r2SCAN+U+rVV10 predicts that AlVO3 in R-3 has a unit cell volume (hexagonal axes) of 278.4 Å³, a number of formula units Z of 6 and a volume per atom of 9.280 Å³.
DFT-r2SCAN gives LaMnCuGe2 in P4/nmm a unit cell volume of 189.4 Å³ and a number of formula units Z of 2.
DFT-r2SCAN predicts that NaBC in P63/mmc has a unit cell volume (12 atoms) of 113.5 Å³.
DFT-r2SCAN gives V3Zn2 in I4/mmm a unit cell volume (10 atoms) of 137.2 Å³ and a volume per atom of 13.72 Å³.
DFT-r2SCAN predicts that Ba2CaF6 in P-62m has a unit cell volume of 140.5 Å³ and a number of formula units Z of 1.
PET-OMat-S (machine-learned potential) predicts that Fe3CoPt2 in P3m1 has a unit cell volume (Z = 1) of 76.22 Å³.
DFT-r2SCAN predicts that In2Ga2P2SbAs in P2 has a unit cell volume of 205.3 Å³, a number of formula units Z of 1 and a volume per atom of 25.66 Å³.
DFT-PBEsol predicts that Li4PtO4 in I4/m has a unit cell volume of 172.7 Å³, a number of atoms in the cell of 18 and a volume per atom of 9.593 Å³.
HISS predicts that Ag2CdVTe4 in I-42m (remark: doubtful: it relaxed to a cell whose proportions differ from the given one's by over 8%) has a unit cell volume (16 atoms) of 515.5 Å³.
DFT (LDA) predicts that CaAu2AgZn2 in P-3m1 has a unit cell volume (Z = 1) of 105.4 Å³.
DFT-r2SCAN predicts that Nb2Mn3Si in P63/mmc has a unit cell volume (12 atoms) of 164.0 Å³.
DFT-r2SCAN gives Ba2FeNi2N2 in Cmce a unit cell volume (Z = 4) of 557.2 Å³.
PET-OMat-S (machine-learned potential) gives VPt2Ge in I4/mmm (remark: not the ground state) a unit cell volume of 120.3 Å³ and a number of atoms in the cell of 8.
HSEsol predicts that InAl3Sb2As2 in R3m has a unit cell volume (hexagonal axes) of 643.8 Å³ and a number of formula units Z of 3.
DFT-PBEsol gives CdPb2SnTe4 in P2/m a unit cell volume (Z = 1) of 249.0 Å³ and a volume per atom of 31.12 Å³.
rev-vdW-DF2 gives NbCr2Se5S in Cm a unit cell volume of 361.1 Å³ and a number of atoms in the cell of 18.
DFT-r2SCAN gives Sr2Ni9Sn in Cmmm a unit cell volume (24 atoms) of 361.0 Å³.
DFT-r2SCAN gives Th2MnAl4 in Cmcm a unit cell volume of 623.0 Å³, a number of formula units Z of 4 and a volume per atom of 22.25 Å³.
rev-vdW-DF2 predicts that BaPbI in R-3m has a unit cell volume (hexagonal axes, 18 atoms) of 787.3 Å³.
DFT (LDA) gives cristobalite-type AlPO4 in I-4 a unit cell volume (Z = 2) of 181.0 Å³.
HSE12s gives Ti8Re in I4/mmm a unit cell volume of 303.1 Å³ and a number of formula units Z of 2.
DFT-r2SCAN gives NbVMn4 in P1 a unit cell volume (12 atoms) of 169.0 Å³.
r2SCAN+rVV10 gives ordered CaTe0.5S0.5 in R-3m a unit cell volume (hexagonal axes) of 325.6 Å³ and a number of atoms in the cell of 12.
MACE-MPA-0 (machine-learned potential) gives SrTiO3 in P4mm a unit cell volume of 61.73 Å³, a number of formula units Z of 1 and a volume per atom of 12.35 Å³.
r2SCANh gives ScCd3AlO6 in R3m a unit cell volume (hexagonal axes) of 436.8 Å³ and a number of formula units Z of 3.
DFT-PBEsol gives SrCaS2O8 in R-3 a unit cell volume (hexagonal axes, 36 atoms) of 459.5 Å³ and a volume per atom of 12.76 Å³.
PBEsol+D3(BJ) predicts that ordered AlP0.5Sb0.5 in Pmn21 has a unit cell volume (8 atoms) of 189.8 Å³.
MACE-MPA-0 (machine-learned potential) predicts that Y6InBiC2 in Fm-3m has a unit cell volume (Z = 4) of 940.1 Å³.
DFT-PBEsol predicts that MgHgSi2As4 in C2 has a unit cell volume of 377.7 Å³ and a number of formula units Z of 2.
DFT-r2SCAN predicts that SrAgTe2S4 in I-42m has a unit cell volume (Z = 2) of 389.1 Å³.
DFT-r2SCAN gives TiAl5 in Cmmm a unit cell volume of 189.4 Å³ and a number of atoms in the cell of 12.
SevenNet-0 (machine-learned potential) gives KLa2MnO5 in Immm a unit cell volume (Z = 2) of 281.9 Å³ and a volume per atom of 15.66 Å³.